Simulation summary

Formula, Symmetry, Theory, S_vib(50 K) [J/(mol K)], S_vib(100 K) [J/(mol K)], S_vib(200 K) [J/(mol K)], S_vib(298 K) [J/(mol K)], S_vib(600 K) [J/(mol K)], S_vib(1000 K) [J/(mol K)]
W₃Ni₃C, No. 227, r2SCAN, 15.4, 58.8, 137.9, 195.3, 308.7, 395.5
Sr₄FeNbO₈, No. 65, r²SCAN+U, 28, 101, 239, 347, 567, 739